trigonal Tl2Nb7C6 (#164) was studied in r2SCAN, where its magnetic moment equals 0.00 μB/formula unit.
Within r2SCAN, cubic perovskite RuBaO3 (#221) is found to have a total spin moment of 2.31 μB per formula unit.
cubic Al3Na4Ge3HO12 (#218) was studied in r2SCAN, where its net moment equals 0.00 μB/formula unit.
triclinic Re2CuO8 (#2) was studied in r2SCAN+U+rVV10 (remark: the magnetic order is undecided), where its net magnetic moment per formula unit equals 1.00 μB.
tetragonal Bi8Ni3Gd4 (#115) was studied in r2SCAN, where its net moment per formula unit equals 0.00 μB.
Within r2SCAN+rVV10, tetragonal Mn2Cd3Te5 (#119) is found to have a total magnetic moment per formula unit of 0.00 μB.
Within r2SCAN, Rb2Pd3Te4 (Fddd) is found to have a total spin moment per formula unit of 0.00 μB.
hexagonal V3U2P (#194) was studied in r2SCAN, where its total spin moment per formula unit equals 0.00 μB.
Within HSE06, monoclinic CdRuBa2O6 (#12) (remark: doubtful: the cell isn't fully relaxed) is found to have a magnetic moment of 2.0 μB per formula unit.
Within r2SCAN, monoclinic TaSr2TlO6 (#14) is found to have a net magnetic moment per formula unit of 0.00 μB.
Within r2SCAN, orthorhombic In2PtCa (#63) is found to have a net magnetic moment per formula unit of 0.00 μB.
MnCuZn6 (Fm-3m) was studied in WC (remark: not the ground state), where its net magnetic moment per formula unit equals 2.16 μB.
Within HSE06, monoclinic MnKO2 (#11) is found to have a total magnetic moment per formula unit of 0.00 μB.
Within r2SCAN, orthorhombic MgSc5Si (#63) (remark: the magnetic order is undecided) is found to have a magnetic moment of 1.88 μB/formula unit.
Within r2SCAN, Rb2InCrBr6 (P-1) is found to have a net moment of 0.00 μB per formula unit.
RbRhF6 (R-3m) was studied in PBEsol (remark: another spin order may be lower), where its magnetic moment equals 2.0 μB per formula unit.